DFT (r2SCAN) predicts that As₂CaNi₂ (P3̄m1) has a Ni–As nearest-neighbor distance of 2.28 Å and a Ca–As nearest-neighbor distance of 2.97 Å.
DFT (r2SCAN) gives Ca₂In₃Y₂ (R3̄m) an Y–In nearest-neighbor distance of 3.19 Å and a Ca–In nearest-neighbor distance of 3.28 Å.
r2SCAN+rVV10 gives CeK₂Se₄Sn (P2/m) a Ce–Se nearest-neighbor distance of 2.84 Å, a Sn–Se nearest-neighbor distance of 2.97 Å and a K–Se nearest-neighbor distance of 3.25 Å.
DFT (r2SCAN) gives Al₄Ni₁₅Pt (P4/mmm) a Ni–Al nearest-neighbor distance of 2.48 Å, a shortest Ni–Ni distance of 2.49 Å and a Ni–Pt nearest-neighbor distance of 2.51 Å.
DFT (r2SCAN) gives AlPdPt₂Ti₃Zn₂ (Amm2) a Pd–Al nearest-neighbor distance of 2.55 Å, a Pt–Al nearest-neighbor distance of 2.60 Å, a Pd–Zn nearest-neighbor distance of 2.62 Å, a Ti–Pd nearest-neighbor distance of 2.73 Å and a Ti–Pt nearest-neighbor distance of 2.73 Å.
r2SCAN+rVV10 gives Cs2In3Br8 (C2/m) an In–Br nearest-neighbor distance of 2.64 Å and a Cs–Br nearest-neighbor distance of 3.48 Å.
DFT (r2SCAN) gives CuZn4Ga (I4/mcm) a Cu–Ga nearest-neighbor distance of 2.34 Å and a Cu–Zn nearest-neighbor distance of 2.58 Å.
DFT (r2SCAN) gives Na₄O₄Pt (C2/m) a Pt–O nearest-neighbor distance of 1.90 Å and a Na–O nearest-neighbor distance of 2.25 Å.